{"formula": "CaRuBO₅", "sg": "C2/c", "xc": "r²SCAN", "magnitude of CQ(Ru) [MHz]": 104, "highest zero-field quadrupole resonance frequency of the Ru nuclei [MHz]": 30.6, "principal component of the electric field gradient at the boron site [×10²¹ V/m²]": 0.171, "(Vxx − Vyy)/Vzz at the B site": 0.62, "magnitude of CQ(B) [MHz]": 0.168, "highest zero-field quadrupole resonance frequency of the B nuclei [MHz]": 0.089}
{"formula": "Mg2GaCrN4", "sg": "Pmn21", "xc": "r²SCAN", "magnitude of CQ(Ga) [MHz]": 7.87, "highest zero-field quadrupole resonance frequency of the Ga nuclei [MHz]": 3.94, "principal component of the electric field gradient at the chromium site [×10²¹ V/m²]": -5.70, "(Vxx − Vyy)/Vzz at the Cr site": 0.05, "magnitude of CQ(Cr) [MHz]": 20.7, "highest zero-field quadrupole resonance frequency of the Cr nuclei [MHz]": 10.3}
{"formula": "lanthanum platinum copper antimonide (La₂Pt₄CuSb₃)", "sg": "P4̄m2", "xc": "r²SCAN", "magnitude of CQ(Cu) [MHz]": 11.9, "highest zero-field quadrupole resonance frequency of the Cu nuclei [MHz]": 5.93}
{"formula": "NaMgBO₃", "sg": "C2/c", "xc": "r²SCAN", "magnitude of CQ(Mg) [MHz]": 3.16, "highest zero-field quadrupole resonance frequency of the Mg nuclei [MHz]": 0.874, "principal component of the electric field gradient at the boron site [×10²¹ V/m²]": 2.78, "(Vxx − Vyy)/Vzz at the B site": 0.01, "magnitude of CQ(B) [MHz]": 2.73, "highest zero-field quadrupole resonance frequency of the B nuclei [MHz]": 1.36}